Computed values

We ran r²SCAN on Y2Ta4Zn3C3 in C2/c and found that its plasma energy ħω_p is 2.31 eV, its root-mean-square Fermi velocity is 2.83 ×10⁵ m/s, its product of resistivity and mean free path is 28.3 ×10⁻¹⁶ Ω m², its ħω_p,min is 2.05 eV, its ωp,max is 2.66 eV and its ρλ along the most favorable axis is 22.8 ×10⁻¹⁶ Ω m². We ran r²SCAN on La5CoGa in C2/c and found that its mean Bader charge on lanthanum atoms is 0.66 e, its mean Bader charge on cobalt atoms is -1.63 e and its mean Bader charge on gallium atoms is -1.67 e. When zinc scandium rhodium oxide (ZnScRhO4) in Imma is calculated with r²SCAN, the average longitudinal optical (LO) phonon energy is 61 meV. We ran r2SCAN+rVV10 on TaC(100) (Fm-3m) on an YNiSb(100) (F-43m) substrate and found that its shortest nearest-neighbour distance across the interface is 1.82 angstrom and its interfacial dipole shift is 0.12 eV.